HfPdSi in P21/m was studied in DFT (r2SCAN), where its formation energy relative to the convex hull equals 8 meV per atom, its E_coh equals 6.02 eV/atom, its total density of states (TDOS) at EF equals 0.24 per eV per atom, its unrenormalised electronic heat capacity coefficient equals 1.68 mJ/(mol K²), its mass per unit volume equals 10.8 g/cm3 and its SOC-corrected formation energy equals -0.970 eV/atom.